Computed values

According to r2SCAN meta-GGA, CrAl (space group Pm3̄m) (remark: not the ground state) has a volume of the conventional unit cell (2 atoms) of 27.85 Å³.
According to PET-OMat-S (machine-learned potential), Ir (space group P63/mmc) has a unit cell volume of 58.20 Å³ and a number of atoms in the cell of 4.
At the PET-OMAD-S (machine-learned potential) level, Ag₃Au₃In₂ (space group P6̄m2) shows a unit-cell volume (8 atoms) of 142.3 Å³.
According to DFT-LDA, CaAg₂Se₂ (space group P3̄m1) has a unit cell volume (Z = 1) of 106.9 Å³ and a volume per atom of 21.37 Å³.